DFT results

Calculations on monoclinic Si2NHCl6 (Cm) with r²SCAN+D4 yield a unit cell volume of 510.8 Å³ and a number of atoms in the cell of 20.
With r²SCAN+D4, we obtain for orthorhombic Si2SbH7 (Pmn2_1) a unit cell volume (20 atoms) of 304.8 Å³.
Calculations on monoclinic K4Se5S (Cm) with r²SCAN+D3(BJ) yield a unit cell volume of 590.1 Å³ and a number of formula units Z of 2.
With HSE06 hybrid DFT, we obtain for CdMg4SeTe4 (Imm2) a unit cell volume of 651.5 Å³ and a number of atoms in the cell of 20.
With r2SCAN meta-GGA, we obtain for monoclinic CuWO3 (C2/m) a unit cell volume (Z = 8) of 517.2 Å³.
With HSE06 hybrid DFT, we obtain for orthorhombic Hf4Ta2O13 (Ima2) a unit cell volume of 804.1 Å³ and a number of formula units Z of 4.
With HSE06 hybrid DFT, we obtain for tetragonal RbCoSe2 (I-4m2) a unit cell volume of 205.0 Å³ and a number of atoms in the cell of 8.
With DFT (PBE), we obtain for Y2Fe2Ni15 (R-3m) a unit cell volume (hexagonal axes, Z = 3) of 725.6 Å³.
Calculations on HfO2 (Pca21) with MACE-MPA-0 (machine-learned potential) yield a unit cell volume (12 atoms) of 134.9 Å³.
Calculations on orthorhombic HoTmAg2Te4 (Cmm2) with r²SCAN+rVV10 yield a unit cell volume of 456.8 Å³ and a number of formula units Z of 2.
With DFT-LDA, we obtain for rocksalt indium nitride a unit cell volume of 99.19 Å³ and a number of formula units Z of 4.
With r2SCAN meta-GGA, we obtain for hexagonal Ca2Pd6P3 (P-62m) a unit cell volume of 189.2 Å³, a number of atoms in the cell of 11 and a volume per atom of 17.20 Å³.
Calculations on trigonal Mg2Ga2Se4S (P-3m1) with r²SCAN+rVV10 yield a unit cell volume of 202.5 Å³ and a number of atoms in the cell of 9.
Calculations on triclinic VS2F5 (P1) with r²SCAN+U+rVV10 yield a unit cell volume (Z = 1) of 127.4 Å³.
Calculations on tetragonal Na2MgZnP2 (P-4m2) with HSEsol yield a unit cell volume of 116.9 Å³ and a number of atoms in the cell of 6.
With rVV10, we obtain for rhombohedral SnSc6Te10 (R-3m) a unit cell volume (hexagonal axes, 51 atoms) of 1586 Å³ and a volume per atom of 31.09 Å³.
Calculations on monoclinic Mg(OH)2·H2O (C2) with rev-vdW-DF2 yield a unit cell volume (16 atoms) of 130.6 Å³ and a volume per atom of 8.160 Å³.
With r2SCAN meta-GGA, we obtain for tetragonal LaIrAs (I4_1md) a unit cell volume of 265.7 Å³ and a number of formula units Z of 4.
Calculations on orthorhombic ZrMoO4F2 (Pmmm) with RPBE yield a unit cell volume of 131.2 Å³ and a number of atoms in the cell of 8.
With rev-vdW-DF2, we obtain for cubic BaNa2Mg (Fm-3m) a unit cell volume of 606.7 Å³ and a number of atoms in the cell of 16.
Calculations on cubic cesium lead bromide with DFT (PBEsol) yield a unit cell volume of 203.2 Å³ and a number of formula units Z of 1.
Calculations on hexagonal VMoN2 (P-6m2) with DFT (PBEsol) yield a unit cell volume (Z = 2) of 73.03 Å³.
Calculations on orthorhombic CsRb5Au2Ge8 (Pmm2) with DFT-LDA yield a unit cell volume of 494.9 Å³, a number of formula units Z of 1 and a volume per atom of 30.93 Å³.
Calculations on NaCl-type rubidium bromide with SevenNet-0 (machine-learned potential) yield a unit cell volume of 343.1 Å³ and a number of atoms in the cell of 8.
With r2SCAN meta-GGA, we obtain for tetragonal Mn2Fe5Pt (P4mm) (remark: doubtful: the cell isn't fully relaxed) a unit cell volume of 99.61 Å³ and a number of atoms in the cell of 8.
Calculations on rhombohedral Na2CoTi3O8 (R3) with PBE+U yield a unit cell volume (hexagonal axes) of 533.4 Å³, a number of formula units Z of 3 and a volume per atom of 12.70 Å³.
With HSE06 hybrid DFT, we obtain for NpAl3 (Pm-3m) a unit cell volume (4 atoms) of 76.09 Å³ and a volume per atom of 19.02 Å³.
With r2SCAN meta-GGA, we obtain for tetragonal CaNbIr2Al (I-4m2) a unit cell volume (10 atoms) of 192.6 Å³.
Calculations on orthorhombic Pd2PtAuZn (Cmcm) with PET-OMat-S (machine-learned potential) yield a unit cell volume of 309.8 Å³ and a number of atoms in the cell of 20.
With r2SCAN meta-GGA, we obtain for orthorhombic YRhTe (Pnma) a unit cell volume of 256.8 Å³, a number of atoms in the cell of 12 and a volume per atom of 21.40 Å³.
Calculations on cubic ordered K0.75Na0.25F (Pm-3m) with r2SCAN meta-GGA yield a unit cell volume of 140.3 Å³ and a number of atoms in the cell of 8.
With HSE06 hybrid DFT, we obtain for cubic SrPbAlTaO6 (F-43m) a unit cell volume of 476.7 Å³ and a number of formula units Z of 4.